First-principles data

## YCo$_{3}$C (space group Pm$\bar{3}$m)
DFT-r2SCAN results
plasma frequency: 2.90 eV
rms Fermi velocity: 3.24 ×10⁵ m/s
resistivity times mean free path: 21.4 ×10⁻¹⁶ Ω m²
spin polarisation of current: 21 %

## Y$_{2}$AlGeSi (space group Imm2)
DFT-r2SCAN results
formation energy: -0.79 eV per atom

## Ni3CuGa2 (space group P4/mmm)
DFT-r2SCAN results
interband ε2 (3 eV): 6.9
interband ε2 (5 eV): 11

## Ce4C2I2Br3 (space group C2/m)
r²SCAN+rVV10 results
theoretical band gap: 0.00 eV

## C18H16N2O (space group P-1)
r²SCAN+rVV10 results
hole mass (at 15° from [1−11]): 4.2 m_e
hole mass (at 19° from [111]): 7.2 m_e
hole mass (at 8° from [10−1]): 22 m_e

## MgZr$_{2}$Al (space group I4/mmm)
DFT-PBEsol results
remark: without LO-TO splitting
highest zone-center phonon frequency: 307 cm⁻¹

## Y$_{7}$RuI$_{12}$ (space group R$\bar{3}$)
r²SCAN+rVV10 results
states at Fermi level with spin-orbit coupling: 0.26 per eV per atom

## Na$_{2}$ZnFe(PO$_{4}$)$_{2}$ (space group P2$_{1}$/c)
r²SCAN+U results
energy above hull: 13 meV/atom
density: 3.87 g/cm³

## Hf$_{3}$Zr$_{2}$Pt$_{3}$ (space group P6$_{3}$/mcm)
DFT-r2SCAN results
states at the Fermi level: 0.66 per eV per atom

## Ho5NiSb2 (space group Pnma)
r²SCAN+rVV10 results
formation energy: -0.87 eV per atom

## Ag$_{2}$HgGeS$_{2}$Se$_{2}$ (space group Fmm2)
DFT-PBEsol results
lowest optical phonon at the zone centre (negative if imaginary): 16.63 cm⁻¹

## hexagonal vanadium aluminum carbide (0001) contact on cubic aluminum arsenide (110)
r²SCAN+rVV10 with HSE06 band edges results
remark: this method failed a lab check: a barrier's change between two metals on one substrate
electron barrier: 0.53 eV
hole barrier: 1.45 eV

## BaCaNi3Ge2 (space group Pmma)
DFT-r2SCAN results
quadrupole coupling size (Ca): 2.36 MHz
highest NQR line (Ca): 0.458 MHz

## Mg$_{3}$Ru$_{2}$PtSn$_{3}$ (space group P$\bar{6}$2m)
DFT-r2SCAN results
unscreened plasma energy of free electrons: 3.62 eV
least unscreened plasma energy over polarisations: 3.27 eV
lowest plasmon: 16.45 eV
sunlight absorbed by an opaque piece: 47 %
daylight through a 10 nm film: 33 %
width of hyperbolic range: 0.00 eV

## MgCN$_{2}$ (space group P6$_{3}$/mmc), under 1.5 GPa
DFT-r2SCAN results
lattice constant a: 3.232 Å
lattice constant c: 9.407 Å
density: 2.510 g/cm³
mean distance to the nearest neighbour: 1.463 Å
shortest distance from N to its first shell of neighbours: 1.224 Å
longest distance from N to its first shell of neighbours: 1.224 Å

## Ba2GaSnP (space group P21/m, no. 11), 600 K
r²SCAN+rVV10 results
cubic forces at classical thermal displacements percent of harmonic: 30
four phonon percent of heat carrying phonons scattering: 18
tunnelling percent of conductivity: 9

## NaCl-type HfC
PBEsol+SOC results
density of states within about 0.2 eV of the Fermi level: 0.137 states/eV per atom

## Mg2Pd8Bi (space group C2/m)
DFT-r2SCAN results
reflectance (450 nm): 55 %
reflectance (550 nm): 59 %
reflectance (633 nm): 62 %
reflectance (650 nm): 62 %

## AgZn6Ga12 (space group R-3)
DFT-r2SCAN results
states at the Fermi level per eV per atom of its element (Ag 4d): 0.055
states at the Fermi level per eV per atom of its element (Zn 3d): 0.012
states at the Fermi level per eV per atom of its element (Ga 4s): 0.080
states at the Fermi level per eV per atom of its element (Ga 4p): 0.28

## TaTiRu2 (space group Pmma), +0.5% biaxial strain in the (010) plane
OFR2 results
density of states within about 0.2 eV of the Fermi level: 0.621 states/eV per atom

## RbSrCoH$_{6}$ (space group F$\bar{4}$3m)
DFT-r2SCAN results
nearest neighbours (Co–H): 1.55 Å
nearest neighbours (Rb–H): 2.76 Å
nearest neighbours (Sr–H): 2.76 Å

## Ta$_{2}$IrAl$_{3}$ (space group P6$_{3}$/mmc), under 4 GPa
DFT-PBEsol results
density of states within about 0.4 eV of the Fermi level: 0.512 states/eV per atom

## SrCa$_{3}$Pb$_{2}$Te$_{6}$ (space group C2/m)
r²SCAN+rVV10 results
mean Bader charge (Sr): 1.47 e
mean Bader charge (Ca): 1.47 e
mean Bader charge (Pb): 0.83 e
mean Bader charge (Te): -1.26 e

## La2O2Te (space group I4/mmm), O on Te's site
r²SCAN with HSE06 band edges results
transition level above valence band (+2/0): 0.59 eV
transition level below conduction band (+2/0): 2.18 eV
transition level above valence band (0/-1): 2.48 eV
transition level below conduction band (0/-1): 0.30 eV

## tetragonal titanium aluminide (001) on a cubic yttrium oxide (110) substrate
r²SCAN+rVV10 results
remark: this method failed a lab check: work of separation
work of separation: 1.87 J/m²

## W$_{2}$TeSe$_{3}$ (space group P3m1)
r²SCAN and r²SCAN+rVV10 results
remark: signs depend on the cell's orientation
ions' part of the Pockels coefficient (r33): -0.26 pm/V
ions' part of the Pockels coefficient (r51): -0.04 pm/V
ions' part of the Pockels coefficient (r22): -0.01 pm/V
ions' part of the Pockels coefficient (r13): -0.05 pm/V

## ZrRhGa$_{2}$ (space group Cmcm)
DFT-r2SCAN results
unscreened plasma energy of free electrons: 4.18 eV
least unscreened plasma energy over polarisations: 3.19 eV
lowest plasmon: 16.96 eV
sunlight absorbed by an opaque piece: 45 %
daylight through a 10 nm film: 27 %
width of hyperbolic range: 0.00 eV

## NiAu$_{14}$In (space group Amm2)
DFT-r2SCAN results
states at the Fermi level per eV per atom of its element (Ni 3d): 0.97
states at the Fermi level per eV per atom of its element (Au 5d): 0.088
states at the Fermi level per eV per atom of its element (In 5s): 0.095
states at the Fermi level per eV per atom of its element (In 5p): 0.50

## La$_{2}$Pt$_{4}$GeAs$_{3}$ (space group P$\bar{4}$m2)
DFT-r2SCAN results
resistivity times mean free path along worst axis: 34.1 ×10⁻¹⁶ Ω m²

## VMnAl2 (space group P4/mmm), neutral Al-on-V antisite, 32-atom cell, from the pure elements
DFT-PBEsol results
formation energy: 0.05 eV

## Hf$_{2}$TiNi$_{2}$Pd$_{2}$As$_{4}$ (space group Pm)
DFT-r2SCAN results
elastic constant (C44): 70.8 GPa
elastic constant (C55): 57.5 GPa
elastic constant (C66): 71.4 GPa
elastic constant (C15): 4.8 GPa
elastic constant (C25): 2.2 GPa
elastic constant (C35): 4.1 GPa

## AgBi$_{2}$InS$_{5}$ (space group Cmc2$_{1}$)
DFT-r2SCAN results
electron mass (along a): 0.21 m_e
electron mass (along c): 1.3 m_e
electron mass (along b): 2.3 m_e